DFT results

Crystal  Symmetry  System  Theory  Surface ionisation energy [eV]
Ga₂LiSbSe₂ (116) surface  I4̄m2, no. 119  -  r2SCAN+rVV10  5.45
Al₄O₁₅Sc₂Sr₆ (201) surface  C2, no. 5  terminated by O (out of SrAlO) over SrAl (out of SrAlO) and O, from the bulk band edges  DFT-r2SCAN  7.19
BiCaO₅P (100) surface  P1̄, no. 2  terminated by BiO₂ over O, from the bulk band edges  DFT-r2SCAN  6.03
CaSi2B2O8  Pnma  (001) surface, ending in CaB2O3 over 2 O, from the bulk band edges  DFT-HSE06  8.49
HfO₉Sr₃Ti₂ (011̄1) surface  P3̄m1, no. 164  terminated by Sr₃O₃ over HfTi₂O₆, from the bulk band edges  DFT-r2SCAN  4.10
TlPbI3  Cmcm  (010) surface, ending in half a plane of Tl over 2 I, from the bulk band edges  r2SCAN+rVV10  5.61
I₂La₂Pb  P3̄m1, no. 164  two-dimensional structure, 3L  r2SCAN+rVV10  4.54
Ga3AlSb4  P-43m  (210) surface, ending in half a plane of Sb over GaAl, from the bulk band edges  r2SCAN+rVV10  4.63
Al₆O₁₁Sr₂ (001) surface  Pnnm, no. 58  terminated by 2 O (out of AlO₄) over Al₂O₂, from the bulk band edges  DFT-HSE06  7.66
Ag2SnS2Te  Cmc21  (100) surface, 18.4 Å film  GAM  5.28
AlBMgO₅Zn (201) surface  Pbam, no. 55  -  DFT-PBEsol  5.56
β-NaFeO2-type MgN₂Sn (010) surface  -  terminated by MgN2Sn over MgN2Sn, pattern: 2 of 2 that end so, from the bulk band edges  DFT-r2SCAN  5.59
CdHgZn2Te4  Cm  (010) surface, 6.6 Å film  DFT-r2SCAN  5.55
As₄CdSi₂Zn (110) surface  I4̄, no. 82  terminated by CdSiAs₂ over As, from the bulk band edges  DFT-HSE06  5.35
Cu₂RbTaTe₄ (010) surface  Ama2, no. 40  -  r2SCAN+rVV10  4.13
Ag₂CuF₇Fe (111̄) surface  C2/c, no. 15  terminated by 2 F over Ag₂Fe (out of Ag₃Fe) and F, from the bulk band edges  r2SCAN+U  6.46